| compound | symmetry | theory | shear modulus G [GPa] | E-modulus [GPa] |
|---|---|---|---|---|
| NiPSe<sub>3</sub> | C2/m, monoclinic | r²SCAN+rVV10 | 22 | 55 |